Computed values

monoclinic Sc₄BBr₂Cl₃ (C2/m) / DFT (r2SCAN) / mean Bader basin volume (Sc) 11.4 Å³ / mean Bader basin volume (B) 22.1 Å³ / mean Bader basin volume (Br) 31.9 Å³ / mean Bader basin volume (Cl) 28.9 Å³
cubic BaAuSi (P2₁3) / DFT (r2SCAN) / bulk modulus 63 GPa
orthorhombic SrCaGa₂ (Cmcm) / DFT (r2SCAN) / width of hyperbolic range 0.00 eV / mean interband ε2 from 800 to 2500 nm 20
orthorhombic LuO₃ (Cmcm), biaxially strained by -1% in the (001) plane / DFT-PBEsol / density of states within about 0.2 eV of the Fermi level 1.069 states/eV per atom / energy relative to the unstrained cell 0.578 meV/atom / mean in-plane stress, positive in tension -1.083 GPa
monoclinic Cs₃Au₂I (C2/m), Immm configuration / hybrid DFT (HSE06) / theoretical band gap 3.25 eV
AlTaSe4 (P2/m) / r²SCAN+D3(BJ) / volume 23.2 Å³/atom
orthorhombic KBeCrTe₃ (Cmcm) / r²SCAN+rVV10 / formation energy -0.66 eV/atom
monoclinic Co₃Ni₇ (C2/m) / DFT (r2SCAN) / mean Bader basin volume (Co) 10.3 Å³ / mean Bader basin volume (Ni) 10.7 Å³